Computed values

## orthorhombic TaMo3Pt2Co2 (space group Fmm2)
DFT (r2SCAN) results
volume of the conventional unit cell: 456.2 Å³
number of atoms in the cell: 32

## rhombohedral Co6Pd (space group R-3m)
DFT (PBEsol) results
volume of the conventional unit cell (hexagonal axes): 234.0 Å³
number of atoms in the cell: 21

## Ba2GeO2Te2 (space group P21/m)
DFT (PBEsol) results
volume of the conventional unit cell (Z = 2): 354.5 Å³

## trigonal YCu2ScTe4 (space group P3m1)
hybrid DFT (HSE06) results
volume of the conventional unit cell (8 atoms): 219.0 Å³

## hexagonal In2SbBr (space group P-6m2)
DFT-LDA results
volume of the conventional unit cell (8 atoms): 249.8 Å³

## triclinic NiAuNO5 (space group P-1)
r²SCAN+rVV10 results
volume of the conventional unit cell: 979.2 Å³
number of atoms in the cell: 80

## TiAu2 (space group P6/mmm)
MACE-MPA-0 (machine-learned potential) results
volume of the conventional unit cell: 51.83 Å³
number of formula units Z: 1

## orthorhombic K2AgAs (space group Cmcm)
DFT (PBE) results
volume of the conventional unit cell (16 atoms): 492.7 Å³

## orthorhombic lithium metathiogermanate (space group Imm2)
DFT (PBEsol) results
volume of the conventional unit cell (Z = 2): 240.7 Å³

## orthorhombic DyY2PdIn5 (space group Amm2)
DFT (r2SCAN) results
volume of the conventional unit cell (18 atoms): 435.8 Å³

## tetragonal Mg2LaTaN4 (space group I-4m2)
DFT (PBEsol) results
volume of the conventional unit cell (16 atoms): 202.6 Å³

## monoclinic NbSnS4 (space group C2/m)
r²SCAN+D3(BJ) results
volume of the conventional unit cell: 260.8 Å³
number of atoms in the cell: 12

## tetragonal HfWSi (space group P4/nmm)
rev-vdW-DF2 results
volume of the conventional unit cell: 101.1 Å³
number of atoms in the cell: 6

## trigonal Ti3S2Se4 (space group P-3m1)
rVV10 results
volume of the conventional unit cell (Z = 1): 192.7 Å³

## Ruddlesden-Popper Sr4Fe3O10
DFT (r2SCAN) results
volume of the conventional unit cell (34 atoms): 407.3 Å³
volume per atom: 11.98 Å³

## tetragonal MgBaSi (space group P4/nmm)
DFT (PBEsol) results
remark: doubtful
volume of the conventional unit cell: 166.4 Å³
number of atoms in the cell: 6
volume per atom: 27.74 Å³